In12AgLa4 (No. 229) / r2SCAN / reflectance (450 nm) 63 % / reflectance (550 nm) 69 % / reflectance (633 nm) 72 % / reflectance (650 nm) 72 %
Sc5MgPt6 (Immm) / r2SCAN / permittivity at 633 nm (ε1) -8.1 / permittivity at 633 nm (ε2) 6.4